crystal	space group	method	electron effective mass along the b axis [m_0]	conduction-band effective mass at 21° from [10−1] [m_0]
Pb$_3$ZrTi$_2$O$_9$	Cm	r2SCAN meta-GGA	0.70	0.78